r2SCAN+rVV10 run on hexagonal Hf₆CoGeSb (P-6, no. 174), partner: Mg(0001) finished: work of adhesion to Mg(0001) by r2SCAN+rVV10 = 2.28 J/m², wetting ratio with Mg(0001) by r2SCAN+rVV10 = 1.61